Computed values

1. Mg2IrAu in P4/mmm: r2SCAN (remark: metallic, and in good metals electrons carry most of the heat) bulk over shear modulus 2.01, longitudinal sound speed 4.25 km/s, transverse sound speed 2.32 km/s, mean sound speed 2.59 km/s, Debye temperature 307 K, minimum lattice thermal conductivity 0.78 W/(m K)
2. ordered Mo0.8W0.2 in P-1: r2SCAN density of states within about 0.4 eV of the Fermi level 0.583 states/eV per atom, highest zone-centre vibration of the computed cell 269.9 cm⁻¹
3. WMoNiAl in F-43m: r2SCAN lowest optical phonon at the zone centre (negative if imaginary) 163.3 cm⁻¹
4. V2CrS4Se2 in P3m1: HSE06 (remark: doubtful: the run may have ended in a false, metastable or unconverged electronic or spin state) net moment 0.22 μB/atom
5. Tutton salt Tl2Mn(SO4)2·6H2O: r²SCAN+U+rVV10 energy of formation -1.32 eV/atom
6. PuH2CP2O6 in C2/m: HSE06 theoretical band gap 3.07 eV
7. C5H10N2O7P2 in P-1: r²SCAN+rVV10 energy above hull 211 meV/atom, cohesive energy 4.64 eV/atom, density 1.95 g/cm³
8. Rb2InBr3 in C2/c: r²SCAN+rVV10 band centre from the valence band top (filled shells, Br 4p) -2.11 eV
9. FeRhSi in P4/nmm: r2SCAN mean Bader basin volume (Fe) 10.5 Å³, mean Bader basin volume (Rh) 16.3 Å³, mean Bader basin volume (Si) 11.2 Å³
10. Pt3AgB in C2/m: r2SCAN mean Bader charge (Pt) -0.27 e, mean Bader charge (Ag) 0.29 e, mean Bader charge (B) 0.51 e
11. La2CuIrO6 in C2/m: r2SCAN energy of formation -2.28 eV/atom
12. TiNiSi-type MnCoSi, T = 300 K: r2SCAN (remark: metallic, and in good metals electrons carry most of the heat; the lattice part leaves out scattering by electrons, so may be too high) electronic thermal conductivity by Wiedemann Franz at 300 K (PBEsol) 13 W/(m K), lattice thermal conductivity (a) 11 W/(m K), lattice thermal conductivity (b) 14 W/(m K), lattice thermal conductivity (c) 15 W/(m K)
13. Ba2MgH6(10-10) slab in P-3m1, top layer BaH, then 2 H, from the bulk band edges: HSE06 surface electron affinity -0.31 eV
14. La3SbO4Cl4 in Pmm2: r2SCAN rms displacement along one axis at 0 K (La) 0.034 Å, rms displacement along one axis at 0 K (Sb) 0.037 Å, rms displacement along one axis at 0 K (O) 0.057 Å, rms displacement along one axis at 0 K (Cl) 0.057 Å
15. Cs2La2CeO6 in C2/m: r2SCAN electrons per atom (filled shells, Cs 5p) 5.9, band centre from the valence band top (filled shells, Cs 5p) -7.55 eV, electrons per atom (filled shells, La 5d) 1.2, band centre from the valence band top (filled shells, La 5d) -1.42 eV, electrons per atom (filled shells, La 4f) 0.2, band centre from the valence band top (filled shells, La 4f) -0.55 eV
16. SnSeS in P63mc: r²SCAN+rVV10 rms displacement at 298 K (Sn, c) 0.146 Å, rms displacement at 298 K (Sn, perpendicular to c) 0.086 Å, rms displacement at 298 K (Se, c) 0.115 Å, rms displacement at 298 K (Se, perpendicular to c) 0.106 Å, rms displacement at 298 K (S, c) 0.116 Å, rms displacement at 298 K (S, perpendicular to c) 0.104 Å
17. NaLiNb2Se4 in P-3m1, T = 300 K: r2SCAN frequency below which heat is carried in 100 nm grains (50%) 100 cm-1, frequency below which heat is carried in 100 nm grains (90%) 148 cm-1
18. PbFCl-type BaHCl: PBEsol mean electronic relative permittivity 3.806, long-wavelength refractive index (mean over directions) 1.951, birefringence (extraordinary less ordinary index) -0.014
19. ordered Hg0.5Zn0.5Te(1 0 0) slab in Pmn21, film thickness 8.9 Å: HISS+SOC (remark: doubtful: it includes the strain energy of another functional's geometry) surface energy 0.22 J/m2
20. double perovskite Sr2YbIrO6: r2SCAN plasma frequency 1.06 eV, rms Fermi velocity 1.56 ×10⁵ m/s, resistivity times mean free path 74.4 ×10⁻¹⁶ Ω m², lowest plasma frequency 0.85 eV, highest plasma frequency 1.16 eV, resistivity times mean free path along best axis 62.6 ×10⁻¹⁶ Ω m²
21. R3c BiFeO3(11-20) on F-43m ZnSe(110): r²SCAN+rVV10 shortest distance across 1.96 Å, interface dipole -0.719 eV
22. Eu5Pt2 in C2/c: r2SCAN shear modulus 15.4 GPa, Young's modulus 40.4 GPa, Poisson ratio 0.31, density 8.83 g/cm³, hydrostatic bulk modulus 35.2 GPa, universal anisotropy index 0.60
23. Na5Gd4Si4O16F in I-4: r2SCAN largest spin moment within a sphere 6.87 μB, mean spin splitting in the top 1 eV of filled states 0.015 eV, mean spin splitting in the bottom 1 eV of empty states 0.002 eV, best other order less best altermagnet 0.0 meV per magnetic atom
24. CaFeIn3O4 in C2/m: r2SCAN volume 14.3 Å³/atom